Calculated properties

According to PET-OMAD-S (machine-learned potential), CaMgSe2 (space group #166) has an absolute entropy at 298.15 K of 136.68 J/(mol K).
At the r²SCAN level, layered hexagonal MgMoN2 shows an absolute entropy at 298.15 K of 48.56 J/(mol K).
According to PET-OMAD-S (machine-learned potential), IrRh (space group #187) has an absolute entropy at 298.15 K of 65.88 J/(mol K).
At the r²SCAN level, IrCo3Si4 (space group #146) shows an absolute entropy at 298.15 K of 179.76 J/(mol K).
At the PET-OMAD-S (machine-learned potential) level, B2AsSb (space group #160) shows an absolute entropy at 298.15 K of 76.56 J/(mol K).
At the GGA-PBEsol level, EuGe2-type barium disilicide (BaSi2) shows an absolute entropy at 298.15 K of 95.91 J/(mol K).
At the r²SCAN level, MoSi (space group #129) shows an absolute entropy at 298.15 K of 43.78 J/(mol K).
At the r²SCAN level, gallium antimonide (GaSb) (space group #166) shows an absolute entropy at 298.15 K of 76.22 J/(mol K). As measured, GaSb (F-43m) has a standard entropy of 77.4 J/(mol K) (298 K).